DFT results

Mg3ZnO4 (Cm), F on O's site, site 2a at 0.3 0 0.3, in the growth that favours it most by r2SCAN with HSE06 band edges (remark: further charges may be stable) -> formation energy (charge +1, Fermi level at VBM) -2.32 eV, formation energy (charge 0, Fermi level at VBM) 1.89 eV
HfTa2Ru (Immm, No. 71) by DFT-r2SCAN -> bulk modulus K 204 GPa
BaC2O4 (P-1, No. 2) by DFT-HSE06 -> calculated energy gap 4.88 eV
CdSe(110) (F-43m) covered by GeO2(110) (P4_2/mnm) by r2SCAN+rVV10 -> work of interfacial separation 0.93 J/m², shortest distance across the interface 2.24 angstrom, interfacial dipole energy 1.13 eV
Hf2AgZn3 (Fmmm) by DFT-r2SCAN -> partial DOS of Hf 5d states at E_F per eV and Hf atom 1.46, partial DOS of Ag 4d states at E_F per eV and Ag atom 0.11, partial DOS of Zn 3d states at E_F per eV and Zn atom 0.021
Sr2MgReO6 (C2/m) by DFT-r2SCAN -> size of the Mg NMR quadrupolar coupling C_Q 0.380 MHz, highest NQR transition frequency for Mg 0.111 MHz, electric field gradient V_zz at Re 5.47 ×10²¹ V/m², asymmetry parameter η of the Re EFG tensor 0.79, size of the Re NMR quadrupolar coupling C_Q 256 MHz, highest NQR transition frequency for Re 70.2 MHz
BaTm2NiO5 (Pnma, No. 62) by r2SCAN+U -> Weiss constant θ without 4f-electron moments -7.2 K
Ba2SbO5 (Pnma) by DFT-HSE06 -> highest O on-site moment magnitude within atom-centered spheres 0.40 Bohr magnetons